r²SCAN+rVV10 run on Sr4SnSe5 [I4] finished: spontaneous polarisation = 8.9 μC/cm², switching barrier upper bound = 3.2 meV/atom, polar well depth upper bound = 3.2 meV/atom, ideal switching field upper bound = 3.3 MV/cm, non-polar reference's energy above the crystal = 3.2 meV/atom
DFT (r2SCAN) run on orthorhombic bismuth chromium oxide Bi6Cr2O15 [Ccc2] finished: spontaneous polarisation = 41.5 μC/cm², switching barrier upper bound = 36.2 meV/atom, polar well depth upper bound = 36.2 meV/atom, ideal switching field upper bound = 13.8 MV/cm, non-polar reference's energy above the crystal = 36.2 meV/atom
DFT (r2SCAN) run on beta-strontium aluminate [P63] finished: spontaneous polarisation = 4.3 μC/cm², switching barrier upper bound = 3.0 meV/atom, polar well depth upper bound = 3.0 meV/atom, ideal switching field upper bound = 12.4 MV/cm, non-polar reference's energy above the crystal = 3.0 meV/atom
r²SCAN+rVV10, at 0 K, by one route run on cubic zinc oxide [F-43m] finished: spontaneous polarisation = 0 μC/cm²